First-principles data

Formula  Space group  Theory  Result
half-Heusler YNiBi  -  SevenNet-0 (machine-learned potential)  conventional cell volume (Z = 4) 274.4 Å³; volume per atom 22.87 Å³
CaRh₆Be₃B  #187  DFT-PBE  cell volume V (11 atoms) 140.2 Å³; volume per atom 12.75 Å³
HfInSe  #129  MACE-MPA-0 (machine-learned potential)  unit-cell volume (6 atoms) 131.6 Å³; volume per atom 21.93 Å³
NaGeNO  #29  DFT-PBEsol  cell volume V 210.7 Å³; number of atoms in the cell 16
CuBeI₃  #20  r²SCAN+rVV10  cell volume V 593.0 Å³; number of atoms in the cell 20
FrYO₂  #194  DFT-r2SCAN  cell volume V 154.0 Å³; number of atoms in the cell 8
RbH₂SI  #51  PET-OMat-S (machine-learned potential)  unit-cell volume 347.5 Å³; number of formula units Z 2
6H-B Ba₃NiSb₂O₉  -  r²SCAN+U  volume of the unit cell 418.5 Å³; number of atoms in the cell 30
PbLa2Br8  C2/m  r²SCAN+rVV10  unit cell volume 720.5 Å³; number of formula units Z 2
Na2AuF  R-3m  DFT-HSE06  cell volume (hexagonal axes) 195.1 Å³; number of formula units Z 3
GeW₃O₈  #156  DFT-r2SCAN  unit cell volume 125.5 Å³; number of formula units Z 1
copper(I) tetrabromoaluminate  #112  DFT-r2SCAN  volume of the conventional unit cell 352.1 Å³; number of atoms in the cell 12
CsRbS  #166  mBEEF  conventional cell volume (hexagonal axes) 780.2 Å³; number of atoms in the cell 18
FeAlSn  I4mm  SOGGA11  cell volume (Z = 2) 98.89 Å³
IrMgIn₃  #221  DFT-r2SCAN  unit-cell volume (Z = 1) 137.9 Å³
Li3N  P6/mmm  RPBE  cell volume V (Z = 1) 45.96 Å³
Ti₂VO₄  #43  DFT-HSE06  cell volume V (Z = 8) 586.3 Å³
MgZn6O7  Imm2  PBE+D3(BJ)  cell volume V 339.8 Å³; number of formula units Z 2; volume per atom 12.14 Å³
neptunium disilicide  #15  DFT-PBEsol  unit-cell volume 211.3 Å³; number of atoms in the cell 12
LuYIr₂  #225  DFT-r2SCAN  unit-cell volume 308.0 Å³; number of formula units Z 4
SbAsO₄  #11  r²SCAN+D4  volume of the conventional unit cell 177.4 Å³; number of atoms in the cell 12
YMn₄Fe₈  #42  DFT-r2SCAN  cell volume V (Z = 4) 719.7 Å³
BaCaHf₂O₆  #123  PET-OMAD-S (machine-learned potential)  unit cell volume 138.6 Å³; number of formula units Z 1; volume per atom 13.86 Å³
Cs₂AlF₇  #65  DFT-r2SCAN  conventional cell volume (Z = 2) 345.0 Å³; volume per atom 17.25 Å³